crystal, space group, functional, result
orthorhombic potassium tribromide, Pnnm, r2SCAN+rVV10, unit cell volume (8 atoms) 289.8 Å³; volume per atom 36.23 Å³
RbInCrF4, Cm, r2SCANh, unit-cell volume (Z = 2) 280.0 Å³; volume per atom 20.00 Å³